When ZrAgZn2 (space group Cmcm) is calculated with r²SCAN, the Vzz(Zr) is 0.87 ×10²¹ V/m², the ηQ(Zr) is 0.62, the magnitude of the Zr quadrupole coupling constant is 3.71 MHz, the highest pure quadrupole resonance frequency of zirconium is 1.05 MHz, the Vzz(Ag) is 2.33 ×10²¹ V/m² and the ηQ(Ag) is 0.58.
When Tb3Os (space group Pnma) is calculated with r²SCAN, the CIE L* is 78, the a* value is 1, the CIE 1976 b* coordinate is -1 and the C* value in CIELAB color space is 1.